According to r²SCAN, CdSiP2 (#122) has a constant-volume heat capacity at 50 K of 21.2 J/(mol K), a constant-volume heat capacity at 100 K of 43.2 J/(mol K), a constant-volume heat capacity at 200 K of 72.4 J/(mol K), a constant-volume heat capacity at 298 K of 84.8 J/(mol K), a constant-volume heat capacity at 600 K of 95.6 J/(mol K) and a constant-volume heat capacity at 1000 K of 98.4 J/(mol K).
At the r²SCAN level, CrO(SeO4) (#2) shows a constant-volume heat capacity at 50 K of 16.1 J/(mol K), a constant-volume heat capacity at 100 K of 47.6 J/(mol K), a constant-volume heat capacity at 200 K of 96.6 J/(mol K), a constant-volume heat capacity at 298 K of 124.6 J/(mol K), a constant-volume heat capacity at 600 K of 157.5 J/(mol K) and a constant-volume heat capacity at 1000 K of 168.0 J/(mol K).